Computed values

## chalcopyrite ZnSnAs2, temperature: 300
self-consistent phonons (a learned potential corrected by r²SCAN, on DFT's structure as the potential relaxed it when warm) results
vibrational free energy at 300 K from SCPH with an r2SCAN-corrected potential: -30.3 meV per atom
S_vib (300 K, SCPH, r2SCAN-corrected MLIP): 144.4 J/(mol K)
onset temperature of phonon stability (SCPH, ML potential corrected to r²SCAN): 0.0 K
anharmonicity measure σ^A at 300 K without zero-point motion (SCPH, r2SCAN-corrected potential): 0.19
measured: standard entropy = 163.7 J/(mol K)

## sinoite (Si2ON2), temperature: 300
self-consistent phonons (a learned potential corrected by r²SCAN+rVV10, on DFT's structure as the potential relaxed it when warm) results
vibrational free energy at 300 K from SCPH with an r2SCAN-corrected potential: 100.9 meV per atom
S_vib (300 K, SCPH, r2SCAN-corrected MLIP): 50.5 J/(mol K)
onset temperature of phonon stability (SCPH, ML potential corrected to r²SCAN): 0.0 K
anharmonicity measure σ^A at 300 K without zero-point motion (SCPH, r2SCAN-corrected potential): 0.13
measured: standard entropy = 44.26 J/(mol K) (sinoite, 298.15 K)

## BiGaO3 (R3c), temperature: 300
self-consistent phonons (a learned potential corrected by r²SCAN, on DFT's structure as the potential relaxed it when warm) results
vibrational free energy at 300 K from SCPH with an r2SCAN-corrected potential: 22.7 meV per atom
S_vib (300 K, SCPH, r2SCAN-corrected MLIP): 115.0 J/(mol K)
onset temperature of phonon stability (SCPH, ML potential corrected to r²SCAN): 0.0 K
anharmonicity measure σ^A at 300 K without zero-point motion (SCPH, r2SCAN-corrected potential): 0.26

## Be2As2O7 (P-1), temperature: 300
self-consistent phonons (a learned potential corrected by r²SCAN, on DFT's structure as the potential relaxed it when warm) results
vibrational free energy at 300 K from SCPH with an r2SCAN-corrected potential: 82.7 meV per atom
S_vib (300 K, SCPH, r2SCAN-corrected MLIP): 125 J/(mol K)
onset temperature of phonon stability (SCPH, ML potential corrected to r²SCAN): 0.0 K
anharmonicity measure σ^A at 300 K without zero-point motion (SCPH, r2SCAN-corrected potential): 0.17